DFT results

crystal & symmetry & system & lab value & method & remark & result \\
\hline
monoclinic CuAu$_3$GaAl & P2$_1$/m & - & - & r²SCAN & - & minimum Au–Al interatomic distance 2.56 angstrom; first-neighbor distance r(Cu–Cu) 2.56 angstrom; minimum Cu–Ga interatomic distance 2.65 angstrom \\
SrRu2SiGe & I4mm & - & - & vdW-DF2 & - & average DOS within approximately ±0.4 eV of the Fermi level 0.489 states/eV per atom; mixing energy relative to SrRu$_2$Ge$_2$ and SrRu$_2$Si$_2$ in the I4/mmm structure -2.970 meV atom⁻¹ \\
rhombohedral Zr$_2$PTe$_2$ & R$\bar{3}$m & - & - & r2SCAN+rVV10 & - & occupation n_4d per Zr atom 3.1; barycentre of the filled part of the Zr 4d band referenced to the Fermi energy -2.88 eV; occupation n_3p per P atom 3.8; barycentre of the filled part of the P 3p band referenced to the Fermi energy -4.02 eV; occupation n_5s per Te atom 1.8; barycentre of the filled part of the Te 5s band referenced to the Fermi energy -10.94 eV \\
tetragonal Sr$_2$Cu$_2$ZnO$_2$Se$_2$ & I4/mmm & - & - & r²SCAN & - & average phonon frequency of the Sr atoms 132 cm^-1; average phonon frequency of the Cu atoms 87 cm^-1; average phonon frequency of the Zn atoms 174 cm^-1; average phonon frequency of the O atoms 342 cm^-1; average phonon frequency of the Se atoms 140 cm^-1 \\
tetragonal Cr$_2$Pt$_8$P & P4/mmm & - & - & r2SCAN + SOC & - & Cr orbital magnetic moment (spin quantization axis along c) 0.142 μB; P orbital magnetic moment (spin quantization axis along c) 0.000 μB; Cr orbital moment for magnetization along the a axis 0.147 μB; P orbital moment for magnetization along the a axis 0.003 μB \\
tetragonal BaSrRu$_2$Ge$_2$ & P4mm & - & - & r²SCAN & - & density of states at the Fermi level 0.38 per eV per atom \\
rhombohedral AuSn$_2$Te & R$\bar{3}$m & - & - & r2SCAN+rVV10 & - & occupation n_5s per Te atom 1.8; barycentre of the filled part of the Te 5s band referenced to the Fermi energy -11.58 eV; occupation n_5p per Te atom 4.1; barycentre of the filled part of the Te 5p band referenced to the Fermi energy -3.21 eV \\
SrAl2O4 & C2 & - & SrAl2O4 (P21): refractive index 1.663 (at 589 nm, greatest principal value) & r2SCAN, of the electrons alone, at long wavelengths & - & n$_{max}$ − n$_{min}$ 0.020; refractive index (RI) 1.659 \\
tetragonal Co$_2$FeS$_4$ & P4$_1$22 & - & - & r²SCAN & - & net spin moment 0.29 μB/atom \\
orthorhombic MgCd$_2$S$_3$ & Imm2 & N-for-S substitution (N$_{S}$), 2b site (0, 0.5, 0.27) & - & r2SCAN with HSE06 band edges & further charges may be stable & emission linewidth at 300 K for electron capture by the 0 charge state 0.42 eV \\
La3Ir4Al7 & C2/m & - & - & r²SCAN & - & unscreened intraband plasma energy 3.32 eV; smallest principal Drude plasma energy ħω_p 2.17 eV; energy of the lowest-lying plasmon 15.02 eV; −ε$_1$/ε$_2$ at 633 nm 0.15; solar absorptance of an opaque sample 39 %; fraction of daylight transmitted by a 10-nm-thick film 23 % \\
monoclinic lead metaniobate (PbNb$_2$O$_6$) & C2/c & - & - & HSE & - & formation energy per atom -2.44 eV atom⁻¹ \\
P6/mmm SrPd$_5$(10$\bar{1}$0) grown on F$\bar{4}$3m GaN(110) & - & - & - & r2SCAN+rVV10 & this method failed a lab check: work of separation & work of separation per unit area 1.98 J m⁻² \\
Cs2CaCrI6 & C2/m & - & - & r2SCAN+U+rVV10 & - & VB1–VB2 splitting in the spin channel of the VBM 0.89 eV \\
Ba2LaTaO6 & C2/m & F on O's site, site 4i at 0.27 0 0.2 & - & r2SCAN with HSE06 band edges & further charges may be stable & number of unpaired electrons per defect of charge +1 0.00; number of unpaired electrons per defect of charge 0 1 \\
rhombohedral CoGaV$_3$Se$_8$ & R3m & - & - & r2SCAN and PBEsol+U & signs depend on the cell's orientation & piezoelectric matrix element d$_{15}$ (strain-charge form) -2.7 pC/N; piezoelectric matrix element d$_{22}$ (strain-charge form) -0.5 pC/N; piezoelectric matrix element d$_{31}$ (strain-charge form) -0.1 pC/N; piezoelectric matrix element d$_{33}$ (strain-charge form) 1.0 pC/N \\